With r2SCAN, we obtain for Nb3Ga2 [P4/mbm, tetragonal] a magnetic moment per formula unit of 0.00 μB.

With r2SCAN, we obtain for KMnFeS3 [C222_1, orthorhombic] a net magnetic moment of 10.00 μB/formula unit.

Calculations on quaternary Heusler TiVCrAl with r2SCAN+rVV10 yield a magnetic moment per formula unit of 0.00 μB.

With r2SCAN, we obtain for Sr4AuAsS2 [I4/mmm] a net magnetic moment per formula unit of 0.00 μB.

With r2SCAN, we obtain for NaGe3P3 [Pmc2_1, orthorhombic] a magnetic moment of 0.00 μB per formula unit.

With r2SCAN+U+rVV10, we obtain for TlMnO(OH)3 [P1, triclinic] (remark: the magnetic order is undecided) a magnetic moment per formula unit of 3.00 μB.

With r2SCAN-L, we obtain for IrRuPt2O8 [Immm, orthorhombic] (remark: doubtful: the cells may be in different spin or electronic states, so their differences needn't come from the stated change; another spin order may be lower) a net moment per formula unit of 1.52 μB.

Calculations on V2CrIr9 [P4/mmm, tetragonal] with HSEsol yield a net magnetic moment of 1.87 μB/formula unit.

With r2SCAN, we obtain for Ba3Te2O9 [P6_3/mmc, hexagonal] a total magnetic moment of 0.00 μB per formula unit.

Calculations on Fe5Pt3 [I4/mmm] with HSE06 yield a magnetic moment of 17.24 μB per formula unit.

With PBE, we obtain for Cs2LiInSb2 [Ibam] a magnetic moment per formula unit of 0.00 μB.

Calculations on Ba5Nb4O15 [P-3m1, trigonal] with r2SCAN yield a magnetic moment per formula unit of 0.00 μB.

With HSE06, we obtain for Ag2BeSiSe4 [I-4, tetragonal] a net magnetic moment of 0.00 μB per formula unit.

With r2SCAN, we obtain for CoRhP [P4/nmm] a magnetic moment of 0.00 μB/formula unit.

With PBEsol+SOC, we obtain for Mn2Ga2Ge [P-3m1] (remark: another spin order may be lower) a net magnetic moment of 4.20 μB per formula unit.

Calculations on Th7Ge2S6 [Fm-3m, cubic] with r2SCAN yield a total magnetic moment of 0.00 μB/formula unit.

With PBEsol, we obtain for MgY2CoO6 [R-3] (remark: other calculations of this phase find no net moment) a total magnetic moment of 1.0 μB per formula unit.

Calculations on Mg3SnP2Se2 [P-4m2] with r2SCAN+rVV10 yield a total spin moment of 0.00 μB per formula unit.

With rSCAN, we obtain for LiLaVAs2 [Pmmm, orthorhombic] (remark: another spin order may be lower) a total spin moment of 2.46 μB per formula unit.

Calculations on Ta3W2B12 [P6/mmm] with r2SCAN yield a total magnetic moment per formula unit of 0.00 μB.

Calculations on Na2CdVF7 [Imma, orthorhombic] with PBE+U (remark: another spin order may be lower) yield a net moment of 2.00 μB per formula unit.

Calculations on KCdBr3 [Pnma] with HSEsol yield a magnetic moment of 0.00 μB per formula unit.

Calculations on Ag2MnTeO6 [P-31c, trigonal] with r2SCAN+U+rVV10 (remark: the magnetic order is undecided) yield a total magnetic moment of 0.00 μB/formula unit.

With r2SCAN+rVV10, we obtain for PbTeSe3 [P21/c] a net moment of 0.00 μB per formula unit.